## hexagonal MgZnSSe (space group P63mc)
MGGAC results
50th-percentile optical transition energy: 7.399 eV